| Crystal | Case | Functional | Remark | Result |
|---|---|---|---|---|
| rhombohedral Pt3Te4(0001) covered by hexagonal yttrium disilicide (11-20) | - | r2SCAN+rVV10 | - | work of separation 0.874 J/m²; shortest distance across 3.07 Å; contact potential -0.934 eV |
| tetragonal AgGaS2 | silver-on-gallium antisite defect | hybrid DFT (HSE06) | further charges may be stable | zero phonon line (hole capture at charge -2) 1.17 eV; relaxation energy (hole capture at charge -2) 0.16 eV; emission peak if radiative (hole capture at charge -2) 1.02 eV; emission width at 300 K (hole capture at charge -2) 0.21 eV |